{"compound": "BeSiB", "space_group": "F4̄3m, no. 216", "method": "HISS", "volume of the conventional unit cell [Å³]": 115.4, "number of atoms in the cell": 12, "volume per atom [Å³]": 9.616}
{"compound": "MnCu₃Ac₄O₁₂", "space_group": "Im3̄m, no. 229", "method": "r2SCAN+U", "volume of the conventional unit cell [Å³]": 483.2, "number of formula units Z": 2}
{"compound": "SmScO3", "space_group": "Pnma", "method": "SCAN", "volume of the conventional unit cell [Å³]": 251.8, "number of formula units Z": 4}
{"compound": "Ag₂SeS₃Ta₂O₁₄", "space_group": "Pm, no. 6", "method": "r2SCAN+D3(BJ)", "volume of the conventional unit cell (22 atoms) [Å³]": 299.9, "volume per atom [Å³]": 13.63}
{"compound": "Pu₃NiRb₂O₁₂", "space_group": "R3̄m, no. 166", "method": "r2SCAN meta-GGA", "volume of the conventional unit cell (hexagonal axes) [Å³]": 895.3, "number of atoms in the cell": 54, "volume per atom [Å³]": 16.58}
{"compound": "TaK₂F₄Cl₂", "space_group": "P4/mmm, no. 123", "method": "MACE-MPA-0 (machine-learned potential)", "volume of the conventional unit cell [Å³]": 200.5, "number of formula units Z": 1, "volume per atom [Å³]": 22.28}
{"compound": "AlZn₂Ni", "space_group": "P3m1, no. 156", "method": "r2SCAN meta-GGA", "volume of the conventional unit cell (Z = 2) [Å³]": 109.0}
{"compound": "fluorite-type Al₂Pt", "method": "r2SCAN meta-GGA", "volume of the conventional unit cell [Å³]": 205.8, "number of atoms in the cell": 12}
{"compound": "NbHf₂N₃", "space_group": "Cmmm, no. 65", "method": "PET-OMAD-S (machine-learned potential)", "volume of the conventional unit cell (24 atoms) [Å³]": 266.8}
{"compound": "Zr₄P₃O", "space_group": "Cmmm, no. 65", "method": "DFT-LDA", "volume of the conventional unit cell (16 atoms) [Å³]": 258.5, "volume per atom [Å³]": 16.16}
{"compound": "Al₂Co₃Mn₃Y₄", "space_group": "P6̄m2, no. 187", "method": "r2SCAN meta-GGA", "volume of the conventional unit cell [Å³]": 218.3, "number of formula units Z": 1}
{"compound": "ZnSc₃C", "space_group": "R3̄c, no. 167", "method": "r2SCAN meta-GGA", "volume of the conventional unit cell (hexagonal axes) [Å³]": 537.0, "number of atoms in the cell": 30}
{"compound": "ZnNi₁₂Hf₃", "space_group": "P4/mmm, no. 123", "method": "r2SCAN meta-GGA", "volume of the conventional unit cell [Å³]": 195.0, "number of atoms in the cell": 16}
{"compound": "alpha-Ge", "method": "r2SCAN meta-GGA", "volume of the conventional unit cell [Å³]": 183.2, "number of atoms in the cell": 8, "volume per atom [Å³]": 22.90}
{"compound": "Sb₂O₆S", "space_group": "P2₁2₁2, no. 18", "method": "r2SCAN+rVV10", "volume of the conventional unit cell (18 atoms) [Å³]": 268.2, "volume per atom [Å³]": 14.90}
{"compound": "MoReS₃Se", "space_group": "P3m1, no. 156", "method": "rev-vdW-DF2", "volume of the conventional unit cell (Z = 1) [Å³]": 111.1, "volume per atom [Å³]": 18.52}